* Ga₃B₂NAs₄ (R3m): HSE03 unit cell volume (hexagonal axes, Z = 3) 500.5 Å³
* Ta3ZrTi2N6 (P4/mmm): hybrid DFT (HSE06) unit cell volume 124.6 Å³, number of formula units Z 1, volume per atom 10.38 Å³
* ordered Zr₂.₅Ti₀.₅Sn (I4/mmm): DFT (LDA) unit cell volume (16 atoms) 324.0 Å³
* Hf₂ZrO (Pnna): DFT (r2SCAN) unit cell volume 279.5 Å³, number of formula units Z 4, volume per atom 17.47 Å³
* RbPtBr3 (C2/m): r2SCAN+rVV10 unit cell volume (20 atoms) 659.8 Å³
* Sr₂(CN₂)F₂ (P3̄m1): r2SCAN+rVV10 unit cell volume 116.1 Å³, number of formula units Z 1, volume per atom 16.59 Å³
* AgCuAuI4 (C2): GFN1-xTB (tight binding) unit cell volume 467.7 Å³, number of atoms in the cell 14
* TlGa₄AlSb₆ (P3m1): vdW-DF2 unit cell volume 414.8 Å³, number of atoms in the cell 12